DFT results

formula & space group & functional & result \\
\hline
Ta$_3$VS$_{10}$ & P4mm & PET-OMat-S (machine-learned potential) & volume of the unit cell 467.8 Å³; number of atoms in the cell 14 \\
Ni & Fm-3m & optB86b-vdW & unit-cell volume 42.41 Å³; number of atoms in the cell 4 \\
BaAu2InSn & P4/nmm & PBEsol & unit cell volume 257.6 Å³; number of atoms in the cell 10; volume per atom 25.76 Å³ \\
Ag$_2$CdF$_6$ & P$\bar{1}$ & r2SCAN & unit cell volume 121.7 Å³; number of formula units Z 1 \\
AgHg2InSe2S2 & P1 & PBEsol & volume of the conventional unit cell 421.3 Å³; number of formula units Z 2 \\
Sr$_3$Pd$_2$As$_3$ & Cmcm & r2SCAN & unit cell volume 787.5 Å³; number of atoms in the cell 32; volume per atom 24.61 Å³ \\
W$_3$Mo$_3$Al$_2$ & R32 & r2SCAN & cell volume V (hexagonal axes) 365.6 Å³; number of formula units Z 3; volume per atom 15.23 Å³ \\
B4AlP3As2 & Imm2 & r2SCAN & unit cell volume (20 atoms) 281.6 Å³; volume per atom 14.08 Å³ \\
Pd$_5$AuCd$_2$ & I4/mmm & r2SCAN & volume of the unit cell 261.2 Å³; number of atoms in the cell 16 \\
BiInS$_3$ & R3m & r²SCAN+D4 & unit cell volume (hexagonal axes, Z = 3) 365.6 Å³ \\
CsScCdF6 & P312 & optB88-vdW & unit-cell volume 173.5 Å³; number of atoms in the cell 9 \\
PbHgTe$_2$ & R$\bar{3}$m & r2SCAN & unit cell volume (hexagonal axes) 377.4 Å³; number of atoms in the cell 12; volume per atom 31.45 Å³ \\
aluminum monoxycarbide & Pna2$_1$ & r²SCAN+rVV10 & unit cell volume 177.1 Å³; number of formula units Z 4 \\
TbSbS$_3$ & Cmc2$_1$ & r2SCAN & cell volume V (Z = 4) 471.4 Å³ \\
ScBiO$_4$ & C2/c & r2SCAN & cell volume (24 atoms) 287.5 Å³ \\
TaCu & Pm$\bar{3}$m & SCAN & unit cell volume (Z = 1) 29.05 Å³ \\
Cd$_3$Zn$_4$S$_3$Te$_4$ & R3m & PBEsol & cell volume (hexagonal axes) 1115 Å³; number of atoms in the cell 42 \\
CdGeCl$_4$ & P3m1 & r²SCAN+D4 & unit-cell volume 153.0 Å³; number of formula units Z 1 \\
RbLiTeI$_6$ & P312 & PBEsol & volume of the unit cell 396.6 Å³; number of formula units Z 1; volume per atom 44.06 Å³ \\
Mg$_3$ScN$_3$ & P6$_3$/mcm & r2SCAN & unit cell volume 183.8 Å³; number of atoms in the cell 14 \\
SrCu$_4$Sn & F$\bar{4}$3m & PET-OMAD-S (machine-learned potential) & unit cell volume 387.7 Å³; number of formula units Z 4 \\
HfMo2O8 & P-3m1 & SevenNet-l3i5+D3(BJ) (machine-learned potential) & unit-cell volume 178.9 Å³; number of formula units Z 1; volume per atom 16.26 Å³ \\
Nb$_3$Co$_3$Ge$_2$Si & P$\bar{6}$ & PBEsol & cell volume 122.4 Å³; number of atoms in the cell 9 \\
Fe$_{18}$CoGa$_4$Te$_4$ & P4/mmm & r2SCAN & cell volume V 406.1 Å³; number of atoms in the cell 27; volume per atom 15.04 Å³ \\